- Zr2NiZn3, (10-10) film, slab thickness of about 9 Å, surface indexed in the ordered cell: r²SCAN total magnetic moment per atom 0.29 Bohr magnetons per atom
- Zr3Nb2Sn3 in P63/mcm: r²SCAN total magnetic moment per atom 0.00 Bohr magnetons per atom
- CaMn4Ge6 in I-42m, (001) surface, 8.7 Å film: PBEsol total magnetic moment per atom 0.72 Bohr magnetons per atom
- VCo6Ge in P4/mmm, -0.5% equibiaxial strain in (001): LDA total magnetic moment per atom 0.44 Bohr magnetons per atom